First-principles data

Y2ZrCu4Si4 (space group Immm) by r²SCAN → average volume per atom 16 Å3/atom
Pt(111) [Fm3̄m]/Na₂PtO₂(011) [Immm] junction by r²SCAN+rVV10 (remark: this method failed a lab check: work of separation) → work of separation (WoS) 1.14 J m⁻²